BrCdCl4Cs3 (space group I4/mcm)
functional: r2SCAN+rVV10
formation enthalpy: -1.99 eV per atom

O2Sr (space group I4/mmm)
functional: r2SCAN meta-GGA
formation enthalpy: -2.09 eV per atom
expt.: formation enthalpy = -633.4 kJ/mol (298 K)

PbBrF (space group P4/nmm)
functional: HSEsol
formation enthalpy: -1.72 eV per atom

rhombohedral BiFeO3
functional: HSE06+D3
formation enthalpy: -1.47 eV per atom

PdRb2S2Se4 (space group P42/m)
functional: r2SCAN+rVV10
formation enthalpy: -0.59 eV per atom

LiSrBi2Br (space group Cmcm)
functional: r2SCAN+rVV10
formation enthalpy: -1.03 eV per atom

tetragonal InSe2Tl (space group I4/mcm)
functional: SCAN
remark: doubtful: it includes the strain energy of another functional's geometry
formation enthalpy: -0.60 eV per atom

AgAsMoO6 (space group Pca21)
functional: r2SCANh
formation enthalpy: -1.43 eV per atom

CO4Zr (space group I41/amd)
functional: DFT-LDA
formation enthalpy: -2.68 eV per atom

CeIr (space group Cmcm)
functional: r2SCAN meta-GGA
formation enthalpy: -0.86 eV per atom

K2CaMgH6 (space group Fm-3m)
functional: r2SCAN meta-GGA
formation enthalpy: -0.42 eV per atom

O9SnSr3Ti2 (space group P4/mmm)
functional: AM05
remark: doubtful: it includes the strain energy of another functional's geometry
formation enthalpy: -3.00 eV per atom